Calculated properties

We ran r2SCAN with HSE06 band edges on the Sm(Ga) defect in hexagonal gallium(III) sulfide (Wyckoff position 6a (0.01, 0.33, 0)) and found that its unpaired electron count excluding 4f shells at charge +1 is 1, its unpaired electron count excluding 4f shells at charge 0 is 0.00 and its unpaired electron count excluding 4f shells at charge -2 is 0.00.

When Er2CdS4 (Fd-3m) is calculated with r²SCAN, the elastic stiffness C11 is 93.7 GPa, the elastic stiffness C12 is 59.3 GPa and the elastic stiffness C44 is 32.6 GPa.